First-principles data

Pb2SeTe (P4/nmm); PET-OMat-S (machine-learned potential); unit cell volume 262.4 Å³; number of atoms in the cell 8